First-principles data

Compound & Symmetry & measured & Method & Result \\
\hline
CuZn2SeO6 & C2/c & - & r2SCAN & minimum selenium–oxygen bond distance d_min 1.79 Å; minimum zinc–oxygen bond distance d_min 1.93 Å; minimum copper–oxygen bond distance d_min 1.96 Å \\
Mg2CdZnTe4 & P3m1 & - & PBEsol & softest optical mode frequency at q = 0 (negative if unstable) 23.44 1/cm \\
YbCl₂ & #61 & formation enthalpy -800 kJ/mol (298 K) & PET-OMATPES (a learned potential that was trained on r2SCAN), at its own relaxed structure and not DFT's & enthalpy of formation -2.6 eV/atom \\
CaCo2P2 & I4/mmm & - & MACE-MPA-0 (machine-learned potential) & cell volume per atom 14 Å3/atom \\